First-principles data

compound; space group; theory; result
BiSbS₂O₆F₂; No. 6; DFT (r2SCAN); unit-cell volume (12 atoms) 202.7 Å³
Hf₂Re₃Fe; No. 166; DFT (PBEsol); "unit-cell volume (hexagonal axes) 289.2 Å³; number of atoms in the cell 18; volume per atom 16.07 Å³"
Lu2SSe2; Immm; SevenNet-0 (machine-learned potential); "unit-cell volume 263.3 Å³; number of formula units Z 2"
FeTe₂; No. 12; r2SCAN+rVV10; "unit-cell volume (Z = 6) 434.7 Å³; volume per atom 24.15 Å³"
KIrPtSb₂; No. 119; r2SCAN+rVV10; "unit-cell volume 247.8 Å³; number of formula units Z 2"
HfV₃O₈; No. 6; DFT (r2SCAN); unit-cell volume (12 atoms) 197.9 Å³
V₂CrRh₉; No. 123; DFT (PBEsol); unit-cell volume (12 atoms) 158.2 Å³
In; No. 225; DFT (PBEsol); "unit-cell volume 102.6 Å³; number of atoms in the cell 4"
K2TiNbO6; Fm-3m; SCAN; "unit-cell volume 503.2 Å³; number of atoms in the cell 40"
BaAg₂Sn₂; No. 139; DFT (r2SCAN); unit-cell volume (10 atoms) 270.6 Å³
AgCu₂Al; No. 139; SCAN+rVV10; unit-cell volume (8 atoms) 106.3 Å³
HfCoZnIn; No. 44; DFT (PBEsol); "unit-cell volume (8 atoms) 125.0 Å³; volume per atom 15.62 Å³"
Cd4Zn2SeS5; P3m1; DFT (PBEsol); "unit-cell volume 279.9 Å³; number of atoms in the cell 12"
SrI₂; No. 166; HSE06+D3; "unit-cell volume (hexagonal axes) 854.7 Å³; number of formula units Z 6"
SrNi₂Zn₂; No. 69; r2SCAN+rVV10; "unit-cell volume (20 atoms) 341.8 Å³; volume per atom 17.09 Å³"
ilmenite CdTiO₃; No. 148; hybrid DFT (HSE06); "unit-cell volume (hexagonal axes) 353.4 Å³; number of formula units Z 6"